Computed values

| compound | space group | method | remark | result |
|---|---|---|---|---|
| LaFeSi | P4/nmm, no. 129 | vdW-DF-cx | - | cell volume V 115.7 Å³; number of formula units Z 2 |
| CrB4 | Pnnm, no. 58 | DFT (r2SCAN) | - | cell volume V (10 atoms) 72.91 Å³ |
| Ti4Nb2InB10S2 | P-6m2, no. 187 | DFT (r2SCAN) | - | cell volume V (Z = 1) 208.0 Å³ |
| Cu2SiSe3 | Imm2, no. 44 | DFT (PBEsol) | - | cell volume V (12 atoms) 243.7 Å³ |
| K2NbCl6 | P-3m1, no. 164 | r2SCAN+SOC | - | cell volume V 240.9 Å³; number of atoms in the cell 9 |
| In2AlSb3 | I-4m2, no. 119 | DFT (r2SCAN) | - | cell volume V 397.6 Å³; number of atoms in the cell 12 |
| MgGa2S4 | C2/c, no. 15 | DFT (PBEsol) | - | cell volume V 1741 Å³; number of formula units Z 12 |
| MgCr2V2Se8 | Imm2, no. 44 | DFT (r2SCAN) | - | cell volume V (26 atoms) 566.8 Å³ |
| zinc-blende GaAs | - | WC | - | cell volume V 184.2 Å³; number of formula units Z 4; volume per atom 23.02 Å³ |
| Sn2S | P63/mmc, no. 194 | DFT (r2SCAN) | - | cell volume V (Z = 2) 146.6 Å³ |
| Y2HfN3 | I4/mmm, no. 139 | DFT (r2SCAN) | - | cell volume V 161.7 Å³; number of formula units Z 2 |
| SrPb5Si2Cl4 | C2/m, no. 12 | DFT (PBEsol) | doubtful: it relaxed to a cell whose proportions differ from the given one's by over 8% | cell volume V 708.8 Å³; number of formula units Z 2 |
| PdAg2Sn4 | C2/m, no. 12 | PET-OMat-S (machine-learned potential) | - | cell volume V (Z = 2) 325.2 Å³; volume per atom 23.23 Å³ |
| MgLa2PbO6 | R-3, no. 148 | DFT (PBEsol) | - | cell volume V (hexagonal axes) 403.4 Å³; number of formula units Z 3 |
| Rb3TlCu2Nb2O2Te6 | P21, no. 4 | HSEsol | - | cell volume V (32 atoms) 1043 Å³ |
| ScZn2Te3H | P-6m2 | DFT (PBEsol) | - | cell volume V 139.2 Å³; number of formula units Z 1 |